Calculated properties

| Formula | Symmetry | Method | Result |
|---|---|---|---|
| Cu2NiAl3 | P4/mmm, #123 | optPBE-vdW | unit cell volume 78.03 Å³; number of formula units Z 1 |
| FeAu2Cu | P4/mmm, #123 | EAM (force field) | unit cell volume 57.24 Å³; number of atoms in the cell 4; volume per atom 14.31 Å³ |
| Sb2OSe2 | P4/nmm, #129 | rev-vdW-DF2 | unit cell volume (Z = 2) 224.6 Å³ |
| Li2CdCl4 | Imma, #74 | r2SCAN meta-GGA | unit cell volume (Z = 4) 603.1 Å³ |
| Pt4Cu3AgBi8 | P-3m1 | SOGGA | conventional cell volume (16 atoms) 352.4 Å³ |
| ZrTiMn2Co2 | C2221 | MACE-MPA-0 (machine-learned potential) | conventional cell volume 319.9 Å³; number of formula units Z 4 |
| HfTaSnO6 | Imm2, #44 | SevenNet-0 (machine-learned potential) | volume of the conventional unit cell (18 atoms) 205.8 Å³ |
| MnPtAgPb | F-43m | DFT (PBEsol) | unit-cell volume 283.8 Å³; number of atoms in the cell 16 |
| C6H4Br2O2Se | Pc, #7 | HSE06+D3 | conventional cell volume 437.6 Å³; number of formula units Z 2; volume per atom 14.59 Å³ |
| ordered In0.75Al0.25P | Pmm2, #25 | MACE-MPA-0 (machine-learned potential) | unit cell volume (8 atoms) 200.3 Å³ |
| RbNaCu2Se2 | P-3m1 | DFT (PBEsol) | cell volume 134.8 Å³; number of formula units Z 1 |
| Na2CrO4 | R-3 | r2SCAN meta-GGA | volume of the unit cell (hexagonal axes, 126 atoms) 1881 Å³; volume per atom 14.93 Å³ |